{"formula": "tetragonal Cu2HgHfTe4", "sg": "P-42m, no. 111", "xc": "r2SCAN+rVV10", "cell volume V [Å³]": 231.0, "number of formula units Z": 1}
{"formula": "Al5BNP3As2", "sg": "Pm", "xc": "PBEsol", "cell volume V (Z = 1) [Å³]": 211.2}
{"formula": "RhPt2Sn", "sg": "P4/mmm", "xc": "HSEsol", "cell volume V (Z = 1) [Å³]": 61.20}
{"formula": "UGeMoO6", "sg": "P42nm", "xc": "r2SCAN+U", "cell volume V [Å³]": 217.8, "number of atoms in the cell": 18}
{"formula": "orthorhombic Li8SnSiO8", "sg": "Amm2, no. 38", "xc": "HSE06", "cell volume V [Å³]": 349.5, "number of atoms in the cell": 36}
{"formula": "monoclinic NaYHgS3", "sg": "P21/m, no. 11", "xc": "r2SCAN+rVV10", "cell volume V (Z = 2) [Å³]": 276.8}
{"formula": "Sc2BeSi3", "sg": "P6/mmm", "xc": "r²SCAN", "cell volume V [Å³]": 188.2, "number of atoms in the cell": 12, "volume per atom [Å³]": 15.68}
{"formula": "orthorhombic Nb2Mo2CN2", "sg": "Imm2, no. 44", "xc": "HSE03", "cell volume V [Å³]": 158.4, "number of atoms in the cell": 14}